At the DFT-r2SCAN level, LaAu8Zn4 [I4/mmm, no. 139] shows an energy above hull (E_hull) of 3 meV/atom, a cohesive energy per atom of 3.26 eV atom⁻¹, a N(E_F) of 0.32 per eV per atom, a bare Sommerfeld coefficient of 9.8 mJ/(mol K²), a ρ of 14.2 g cm⁻³ and an E_form (SOC) of -0.401 eV atom⁻¹.
According to PBEsol+DMFT, hexagonal Co3N has a Sommerfeld constant of 41.88 mJ/(mol K²).
According to DFT-r2SCAN, Ag6AuZn5 [Immm, no. 71] has an energy above hull (E_hull) of 34 meV/atom, a cohesive energy per atom of 2.38 eV atom⁻¹, a N(E_F) of 0.27 per eV per atom, a bare Sommerfeld coefficient of 7.6 mJ/(mol K²), a ρ of 10.22 g cm⁻³ and an E_form (SOC) of -0.048 eV atom⁻¹.
At the PBEsol+DMFT level, TiWO4 [C2/m, no. 12] shows a Sommerfeld constant of 6.468 mJ/(mol K²).
At the DFT-r2SCAN level, InAl5As6 [C222] shows a wavenumber of the lowest-lying optical phonon at the Brillouin zone centre (negative if imaginary) of 73.16 cm⁻¹, an isotropically averaged linear thermal expansion coefficient (TEC) at room temperature of 4.578 ×10⁻⁶ K⁻¹, a Grüneisen coefficient at a temperature of 300 K of 0.644, a C_p at room temperature of 268.0 J/(mol K) and a S_298.15 of 339.6 J/(mol K).
According to PBEsol+DMFT, Sr3Ta2TiO9 [P-3m1, no. 164] has a Sommerfeld constant of 12.29 mJ/(mol K²).
At the r2SCAN, harmonic, at constant volume level, CaCoC [P42/mmc, no. 131] shows a C_V(298 K) from r2SCAN harmonic phonons of 60.6 J/(mol K).
According to DFT-r2SCAN, FeRh4Zn2Si [P4/mmm, no. 123] has an energy above hull (E_hull) of 2 meV/atom, a cohesive energy per atom of 4.84 eV atom⁻¹, a N(E_F) of 0.16 per eV per atom, a bare Sommerfeld coefficient of 2.96 mJ/(mol K²) and a ρ of 9.99 g cm⁻³.
According to DFT-r2SCAN, ScIrGe2 [Immm] has an energy above hull (E_hull) of 45 meV/atom, a cohesive energy per atom of 5.46 eV atom⁻¹, a N(E_F) of 0.34 per eV per atom, a bare Sommerfeld coefficient of 3.20 mJ/(mol K²), a ρ of 8.97 g cm⁻³ and an E_form (SOC) of -0.725 eV atom⁻¹.
According to DFT-r2SCAN, LaRhBN [P4/nmm, no. 129] has an energy above hull (E_hull) of 0.0 meV/atom, a cohesive energy per atom of 6.34 eV atom⁻¹, a N(E_F) of 0.20 per eV per atom, a bare Sommerfeld coefficient of 1.92 mJ/(mol K²) and a ρ of 7.87 g cm⁻³.
According to DFT-r2SCAN, ThAu [Cmcm, no. 63] has an energy above hull (E_hull) of 0.0 meV/atom, a N(E_F) of 0.82 per eV per atom, a bare Sommerfeld coefficient of 3.86 mJ/(mol K²), a ρ of 13.52 g cm⁻³ and an E_form (SOC) of -0.711 eV atom⁻¹.
At the PBEsol+DMFT level, MoO2 [Pbcn, no. 60] shows a Sommerfeld constant of 3.957 mJ/(mol K²).
At the r2SCAN, harmonic, at constant volume level, PbTi2O5 [Pmmn, no. 59] shows a C_V(298 K) from r2SCAN harmonic phonons of 153.6 J/(mol K).
At the DFT-r2SCAN level, Zr6IrIn [R-3, no. 148] shows an energy above hull (E_hull) of 66 meV/atom, a cohesive energy per atom of 5.83 eV atom⁻¹, a N(E_F) of 1.02 per eV per atom, a bare Sommerfeld coefficient of 19.36 mJ/(mol K²), a ρ of 8.27 g cm⁻³ and an E_form (SOC) of -0.372 eV atom⁻¹.
As measured, TiSi2 (face-centred orthorhombic, Fddd) has a Sommerfeld coefficient of 3.36 mJ/(mol K²) (single crystal, low-temperature heat capacity). According to PBEsol+DMFT, C40 TiSi2 [P6222] has a Sommerfeld constant of 3.168 mJ/(mol K²).
According to DFT-r2SCAN, Zr6ZnC4 [Cmcm, no. 63] has an energy above hull (E_hull) of 9 meV/atom, a cohesive energy per atom of 6.85 eV atom⁻¹, a N(E_F) of 0.39 per eV per atom, a bare Sommerfeld coefficient of 10.2 mJ/(mol K²) and a ρ of 6.56 g cm⁻³.
According to PBEsol+DMFT, MnP-type NiGe has a Sommerfeld constant of 1.436 mJ/(mol K²).
According to DFT-r2SCAN, CaMgIn [P63/mmc, no. 194] has an energy above hull (E_hull) of 17 meV/atom, a cohesive energy per atom of 2.47 eV atom⁻¹, a N(E_F) of 0.41 per eV per atom, a bare Sommerfeld coefficient of 2.88 mJ/(mol K²) and a ρ of 3.69 g cm⁻³.
At the DFT-r2SCAN level, SrCa2Ag2Al7 [R-3m] shows an energy above hull (E_hull) of 0.0 meV/atom, a cohesive energy per atom of 3.41 eV atom⁻¹, a N(E_F) of 0.38 per eV per atom, a bare Sommerfeld coefficient of 10.8 mJ/(mol K²) and a ρ of 3.83 g cm⁻³.
According to PBEsol+DMFT, VB3 [R-3m, no. 166] has a Sommerfeld constant of 1.456 mJ/(mol K²).
According to r2SCAN+rVV10, glassy 34.2Al2O3-65.8TiO2 (mol%) (remark: a learned potential made the glass) has a phonon entropy at room temperature of 1.78 k_B per atom and a vibrational zero-point energy of 82.9 meV/atom.
At the r2SCAN+rVV10 level, amorphous As28S51Se21 (remark: a learned potential made the glass) shows a phonon entropy at room temperature of 4.37 k_B per atom and a vibrational zero-point energy of 35.1 meV/atom.
According to r2SCAN+U, NiP2O6 [C2/c, no. 15] has a C_V at 50 K of 18.0 J/(mol K), a C_V at 100 K of 54.0 J/(mol K), a C_V at 200 K of 108.0 J/(mol K), a C_V at 298 K of 141.3 J/(mol K), a C_V at 600 K of 189.9 J/(mol K) and a C_V at 1000 K of 209.7 J/(mol K).
At the DFT-r2SCAN level, Yb3Cu4Si4 [Immm] shows an energy above hull (E_hull) of 22 meV/atom, a cohesive energy per atom of 4.20 eV atom⁻¹, a N(E_F) of 1.28 per eV per atom, a bare Sommerfeld coefficient of 33.1 mJ/(mol K²), a ρ of 8.12 g cm⁻³ and an E_form (SOC) of -0.561 eV atom⁻¹.
According to DFT-r2SCAN, CoPt4Be [P4/mmm, no. 123] has an energy above hull (E_hull) of 4 meV/atom, a cohesive energy per atom of 5.57 eV atom⁻¹, a N(E_F) of 0.58 per eV per atom, a bare Sommerfeld coefficient of 8.16 mJ/(mol K²), a ρ of 17.61 g cm⁻³ and an E_form (SOC) of -0.342 eV atom⁻¹.
At the DFT-r2SCAN level, Sr9Cu2Zn4O14 [C2/m] shows a lattice vibrational entropy at 50 K of 58 J/(mol K), a lattice vibrational entropy at 100 K of 218 J/(mol K), a lattice vibrational entropy at 200 K of 522 J/(mol K), a lattice vibrational entropy at 298 K of 754 J/(mol K), a lattice vibrational entropy at 600 K of 1218 J/(mol K) and a lattice vibrational entropy at 1000 K of 1578 J/(mol K).
According to DFT-r2SCAN, Mg3Al2N4 [C2/c] has a C_V at 50 K of 9.0 J/(mol K), a C_V at 100 K of 42.3 J/(mol K), a C_V at 200 K of 111.6 J/(mol K), a C_V at 298 K of 154.8 J/(mol K), a C_V at 600 K of 202.5 J/(mol K) and a C_V at 1000 K of 216.0 J/(mol K).
At the DFT-r2SCAN level, CaLa2Au8 [C2/m, no. 12] shows an energy above hull (E_hull) of 33 meV/atom, a cohesive energy per atom of 4.13 eV atom⁻¹, a N(E_F) of 0.27 per eV per atom, a bare Sommerfeld coefficient of 6.8 mJ/(mol K²), a ρ of 12.62 g cm⁻³ and an E_form (SOC) of -0.735 eV atom⁻¹.
According to DFT-r2SCAN, Pd2AuAl3 [P4/mmm] has an energy above hull (E_hull) of 59 meV/atom, a cohesive energy per atom of 4.43 eV atom⁻¹, a N(E_F) of 0.24 per eV per atom, a bare Sommerfeld coefficient of 3.42 mJ/(mol K²), a ρ of 9.19 g cm⁻³ and an E_form (SOC) of -0.706 eV atom⁻¹.
At the DFT-r2SCAN level, Co5SiB2 [I4/mcm, no. 140] shows an energy above hull (E_hull) of 17 meV/atom, a cohesive energy per atom of 5.34 eV atom⁻¹, a N(E_F) of 0.35 per eV per atom, a bare Sommerfeld coefficient of 6.72 mJ/(mol K²) and a ρ of 7.74 g cm⁻³.
At the DFT-r2SCAN level, ordered W0.5Mo0.5Cr2 [F-43m, no. 216] shows an energy above hull (E_hull) of 289 meV/atom, a cohesive energy per atom of 4.30 eV atom⁻¹, a N(E_F) of 1.35 per eV per atom, a bare Sommerfeld coefficient of 9.57 mJ/(mol K²), a ρ of 10.46 g cm⁻³ and an E_form (SOC) of 0.285 eV atom⁻¹.
At the PBEsol+DMFT level, the (110) face of RhPd5 [P4/mmm, no. 123] (5.8-Å-thick slab) shows a Sommerfeld constant of 40.278 mJ/(mol K²).